r2SCAN+rVV10 gives ZnSb2H4F16 in P-1, No. 2 a nearest neighbours (H–F) of 0.96 Å, a nearest neighbours (Sb–F) of 1.86 Å and a nearest neighbours (Zn–F) of 2.00 Å.
r2SCAN+rVV10 predicts that Tl2Po5 in C2/m, No. 12 has a nearest neighbours (Po–Po) of 3.13 Å and a nearest neighbours (Tl–Po) of 3.45 Å.
r²SCAN predicts that Sc4NiGa12 in Im-3m, No. 229 has a nearest neighbours (Ni–Ga) of 2.36 Å, a nearest neighbours (Ga–Ga) of 2.71 Å and a nearest neighbours (Sc–Ga) of 2.92 Å.
r²SCAN gives EuMg(CO3)2 in R-3, No. 148 a nearest neighbours (C–O) of 1.29 Å, a nearest neighbours (Mg–O) of 2.07 Å and a nearest neighbours (Eu–O) of 2.55 Å.
r²SCAN gives CaNi4In2 in I4/mcm, No. 140 a nearest neighbours (Ni–Ni) of 2.45 Å, a nearest neighbours (Ni–In) of 2.55 Å and a nearest neighbours (Ca–Ni) of 3.04 Å.
r2SCAN+rVV10 gives C11H13N5 in P-1, No. 2 a nearest neighbours (C–H) of 1.08 Å, a nearest neighbours (C–N) of 1.17 Å and a nearest neighbours (C–C) of 1.21 Å.
r2SCAN+rVV10 gives ordered Hg0.5Zn0.5Cl in I4/mcm, No. 140 a nearest neighbours (Zn–Cl) of 2.28 Å and a nearest neighbours (Hg–Hg) of 3.03 Å.
r²SCAN predicts that Sc6IrO12 in R-3, No. 148 has a nearest neighbours (Ir–O) of 1.93 Å and a nearest neighbours (Sc–O) of 2.04 Å.